Calculations on Sr2La2CuMnO8 in Pmmm with r²SCAN+U yield an electrons per atom (filled shells, Mn 3d) of 4.9, a band centre from the Fermi level (filled shells, Mn 3d) of -4.47 eV, an electrons per atom (filled shells, O 2p) of 5.0 and a band centre from the Fermi level (filled shells, O 2p) of -3.33 eV.

Calculations on antifluorite Mg2C with r2SCAN yield a bulk over shear modulus of 1.11, a longitudinal sound speed of 9.26 km/s, a transverse sound speed of 5.93 km/s, a mean sound speed of 6.51 km/s, a Debye temperature of 818 K and a minimum lattice thermal conductivity of 2.1 W/(m K).

With r2SCAN, we obtain for L21 ScCo2Ge a net magnetic moment of 0.00 μB per atom.

Calculations on the hydrogen interstitial in CsSb(PO4)2 in P-3 with HSE06 yield a transition level above valence band (+1/-1) of 3.08 eV and a transition level below conduction band (+1/-1) of 2.16 eV.

With r2SCAN, we obtain for Nd4Sb2O in I4/mmm a formation energy of -1.66 eV per atom.

With r²SCAN, against HSE06's band edges, we obtain for the hydrogen interstitial in Cu2SiSe3 in Cc a defect's donor level, below the conduction-band bottom of 0.95 eV, a defect's acceptor level, above the valence-band top of 0.45 eV, a defect's deepest level, from the nearer band edge of 0.45 eV and a formation energy of interstitial H⁺ at the valence-band top of 1.23 eV.

With r2SCAN, we obtain for BaPt2Zn in R-3m a states at the Fermi level per eV per atom of its element (Ba 5d) of 0.45, a states at the Fermi level per eV per atom of its element (Pt 5d) of 0.33 and a states at the Fermi level per eV per atom of its element (Zn 3d) of 0.020.

With vdW-DF-C09, we obtain for WTiSn2Se8 in C2/m (-1% biaxial strain in the (001) plane) (remark: doubtful: the average over energy may be far from the value at the Fermi level itself, and can even change the other way) a density of states within about 0.4 eV of the Fermi level of 0.510 states/eV per atom.